| Formula | Symmetry | Case | Theory | Remark | Result |
|---|---|---|---|---|---|
| ZnSnP14 | Pnma | Se on P's site, site 8d at 0.14 0.05 0.12 | DD-RSH-CAM | further charges may be stable | (+1/-1) level relative to the valence band maximum 1.42 eV; (+1/-1) level's depth below the conduction band minimum 0.46 eV |
| orthorhombic La2FeSbO7 | #74 | at 600 kelvin | r2SCAN+U | - | single-grain lattice thermal conductivity κ_l (a axis, 100 nm grain) 1.4 W m-1 K-1; lattice contribution to the thermal conductivity along b within one grain of size 100 nm 1.7 W m-1 K-1; intragrain lattice thermal conductivity along c for a grain size of 100 nm 1.5 W m-1 K-1 |
| orthorhombic Mn2Fe3 | #69 | at 12 GPa | PBEsol+DMFT | - | largest local d moment surviving at long times in the paramagnet 1.492 μB; largest instantaneous d-shell magnetic moment 2.201 μB; quasiparticle mass enhancement 3.227 |
| monoclinic Ba6TeSe3S2 | #12 | hole carriers | r2SCAN + spin-orbit coupling | - | Seebeck coefficient S at T = 900 K and doping concentration 1e+18 cm⁻³ 631 uV/K; Seebeck coefficient S at T = 900 K and doping concentration 1e+19 cm⁻³ 433 uV/K; Seebeck coefficient S at T = 900 K and doping concentration 1e+20 cm⁻³ 244 uV/K; Seebeck coefficient S at T = 900 K and doping concentration 1e+21 cm⁻³ 101 uV/K |
| monoclinic RbKGeSeS2 | #12 | - | r2SCAN+rVV10 | - | shear modulus G 8.9 GPa; modulus of elasticity in tension 23.2 GPa; ν 0.30; ρ_calc 3.18 g/cc; bulk modulus (K) 19.6 GPa; universal anisotropy index (5G_V/G_R + K_V/K_R − 6) 3.9 |
| orthorhombic Fe3CoNi2 | #65 | - | r2SCAN + spin-orbit coupling | - | total spin magnetisation (μ₀M_spin) 2.06 T |
| monoclinic NiScF5 | #15 | at 300 kelvin | r2SCAN+U | - | κ_L 3.8 W m-1 K-1; lattice thermal conductivity without isotope scattering 3.8 W m-1 K-1; κ_ph with boundary scattering for 100 nm grains 3.4 W m-1 K-1; thermal diffusivity due to phonons 1.4 mm²/s; isochoric heat capacity per unit volume 2.71 MJ/(m³ K); heat-capacity-weighted anharmonic linewidth (% of frequency) 4.6 |
| CuAlTe2 | I-42d | Al on Te's site, in the growth that favours it most | r2SCAN+rVV10 with HSE06 band edges | further charges may be stable | charge-state 0 formation energy (E_F at the VB maximum) 3.51 eV; charge-state -1 formation energy (E_F at the VB maximum) 4.73 eV; charge-state -2 formation energy (E_F at the VB maximum) 6.42 eV; charge-state -3 formation energy (E_F at the VB maximum) 8.79 eV |
| ZrS2 | Fd-3m | at 300 K | r2SCAN | - | median mean free path (MFP) of heat-conducting phonons 56 nm; median v_g of heat-carrying phonons 2.7 km s⁻¹; median τ_ph (heat carriers) 18 ps |
| Pd8In2Sn | C2/m | - | r2SCAN | - | electric field gradient (EFG) V_zz at indium nuclei -4.79 ×10²¹ V/m²; η of the EFG at In 0.77; magnitude of C_Q(In) 89.4 MHz; In NQR frequency ν_NQR (highest line) 14.2 MHz; electric field gradient (EFG) V_zz at tin nuclei -7.36 ×10²¹ V/m²; η of the EFG at Sn 0.35 |
| orthorhombic Si2(CN2)N2 | #41 | Mo_i | HSE06 | - | emission FWHM at 300 K for electron capture in charge state +1 0.70 eV |
| La2HfN2Te2 | I4/mmm | - | r2SCAN | - | electronic contribution to the dielectric constant 10.1; refractive index n 3.17; birefringence 0.023; reflectivity below the band gap 0.271; clamped-ion polarisability 28.7 Å³ per formula unit; max. polar LO freq. 564 cm^-1 |
| monoclinic CsTi3Si2O(PO4)6 | #15 | - | r2SCAN+U | - | elastic tensor component C46 -1.3 GPa |
| triclinic C8H13CuN5O7 | #2 | - | r2SCAN+rVV10 shifted to the HSE06 gap | - | refractive index at 589 nm nearly normal to the bc plane 1.49; n(589 nm) at 3° from the b axis 1.80; n (λ = 589 nm, E at 5° to c) 1.84 |
| SrCa2Se3 | P-3m1 | interstitial Se | HSE06 | - | (+2/+1) level relative to the valence band maximum 0.11 eV; (+2/+1) level's depth below the conduction band minimum 2.85 eV; (+1/0) level relative to the valence band maximum 0.28 eV; (+1/0) level's depth below the conduction band minimum 2.68 eV |
| orthorhombic magnesium silicon phosphide (MgSiP2) | #33 | - | r2SCAN | - | elastic tensor component C44 39.0 GPa; elastic tensor component C55 27.5 GPa; elastic tensor component C66 43.9 GPa |